Calculated properties

DFT (PBEsol) predicts that Ag2CdSnS3Se (Cm, No. 8) has a unit cell volume (16 atoms) of 392.3 Å³ and a volume per atom of 24.52 Å³.
BLYP predicts that CsRbCa2Bi2 (P4mm, No. 99) has a unit cell volume of 285.1 Å³ and a number of atoms in the cell of 6.
r2SCAN meta-GGA predicts that D03 FeCo3 has a unit cell volume of 178.9 Å³, a number of formula units Z of 4 and a volume per atom of 11.18 Å³.
SevenNet-l3i5 (machine-learned potential) predicts that TiMoCoAl5 (P4/mmm, No. 123) has a unit cell volume (Z = 1) of 118.0 Å³.
r2SCAN meta-GGA gives PdPt5GeSi5 (Pm, No. 6) a unit cell volume (12 atoms) of 176.9 Å³.
r2SCAN meta-GGA gives RuPt3 (P4/nmm, No. 129) a unit cell volume of 118.7 Å³ and a number of formula units Z of 2.
r²SCAN+rVV10 gives HfNiCuAl (Imm2, No. 44) a unit cell volume (8 atoms) of 112.4 Å³.
DFT (PBE) predicts that TiV3O8 (Cmmm, No. 65) has a unit cell volume of 244.0 Å³, a number of formula units Z of 2 and a volume per atom of 10.17 Å³.
vdW-DF-cx gives Cs2Rb2RhO4 (Cm, No. 8) a unit cell volume of 397.7 Å³ and a number of formula units Z of 2.
r2SCAN meta-GGA gives Sr3Pt4As4 (Immm, No. 71) a unit cell volume (22 atoms) of 478.5 Å³ and a volume per atom of 21.75 Å³.
r2SCAN meta-GGA gives Ba2Gd2W6Si6C3I (P4/mmm, No. 123) a unit cell volume (Z = 1) of 386.8 Å³.
MACE-MPA-0 (machine-learned potential) predicts that HfSn3O8 (Pmmm, No. 47) has a unit cell volume of 132.2 Å³ and a number of formula units Z of 1.
r2SCAN meta-GGA gives CaHfSb (P4/nmm) a unit cell volume of 157.0 Å³ and a number of formula units Z of 2.
DFT (PBEsol) predicts that ScCoPtAg (Pmmm, No. 47) has a unit cell volume (Z = 1) of 59.60 Å³.
r2SCAN meta-GGA gives Pr2MgO4 (Cmce, No. 64) a unit cell volume of 374.1 Å³ and a number of formula units Z of 4.
DFT (PBE) gives CsCoF4 (P4/mmm, No. 123) a unit cell volume (6 atoms) of 103.9 Å³.
PBEsol+D3(BJ) predicts that MgSn8 (I4/mmm) has a unit cell volume of 442.9 Å³ and a number of formula units Z of 2.
DFT (PBEsol) gives Zr2N2O (I4/mmm, No. 139) (remark: doubtful) a unit cell volume of 174.0 Å³, a number of formula units Z of 2 and a volume per atom of 17.40 Å³.
r2SCAN meta-GGA predicts that MoSi (P4/nmm, No. 129) has a unit cell volume (Z = 2) of 55.68 Å³.
r2SCAN meta-GGA predicts that LaCu3O6 (I4_1/a, No. 88) has a unit cell volume of 986.4 Å³, a number of formula units Z of 8 and a volume per atom of 12.33 Å³.
DFT (PBEsol) predicts that Sn3GeSe4 (R3m, No. 160) has a unit cell volume (hexagonal axes) of 613.4 Å³, a number of formula units Z of 3 and a volume per atom of 25.56 Å³.
HSE06 hybrid DFT gives Ag2TaNbS4 (P-6m2, No. 187) a unit cell volume of 151.4 Å³, a number of formula units Z of 1 and a volume per atom of 18.93 Å³.
DFT (PBE) predicts that La2ZrTe6 (P-62m, No. 189) has a unit cell volume of 269.9 Å³ and a number of atoms in the cell of 9.
r²SCAN+rVV10 predicts that RbCu2F5 (C2/c, No. 15) has a unit cell volume (Z = 4) of 452.5 Å³ and a volume per atom of 14.14 Å³.
rev-vdW-DF2 predicts that Ti2ZrSe4Te2 (C2/m, No. 12) has a unit cell volume (18 atoms) of 453.7 Å³.
MACE-MPA-0 (machine-learned potential) predicts that Mg2SnPBr3 (P4/mmm, No. 123) has a unit cell volume of 183.1 Å³ and a number of atoms in the cell of 7.
r2SCAN meta-GGA predicts that Y5SbSe4 (Immm, No. 71) has a unit cell volume (Z = 2) of 502.2 Å³ and a volume per atom of 25.11 Å³.
r2SCAN meta-GGA gives fluorite-type CoSi2 (Fm-3m) a unit cell volume of 150.4 Å³ and a number of atoms in the cell of 12.
r2SCAN meta-GGA gives CsCl-type AuMg a unit cell volume of 34.97 Å³ and a number of atoms in the cell of 2.
vdW-DF-C09 predicts that zinc-blende AlP (F-43m) has a unit cell volume (Z = 4) of 167.5 Å³.
r²SCAN+rVV10 gives C22H18Cl2N2Pd (P-1) a unit cell volume of 449.1 Å³, a number of atoms in the cell of 45 and a volume per atom of 9.980 Å³.
r²SCAN+rVV10 gives AgV2Se4 (P3m1, No. 156) a unit cell volume (Z = 1) of 139.4 Å³.